[DFT-r2SCAN] tetragonal ordered MnHg0.5Cd0.5 (space group P4/mmm): lowest energy among non-FM spin configurations, referenced to FM = -58 meV per magnetic atom
[DFT-r2SCAN] triclinic NaLiCuOF2 (space group P-1): lowest energy among non-FM spin configurations, referenced to FM = -53 meV per magnetic atom